DFT results

In₈Bi [I4/mmm] was studied in r2SCAN, where its elastic constant C11 equals 69.7 GPa, its elastic constant C12 equals 22.9 GPa, its elastic constant C13 equals 34.8 GPa, its elastic constant C33 equals 38.9 GPa, its elastic constant C44 equals -0.2 GPa and its elastic constant C66 equals 4.7 GPa. AlV₃O₉ [C2/c] was studied in r2SCAN, where its elastic constant C46 equals 2.1 GPa.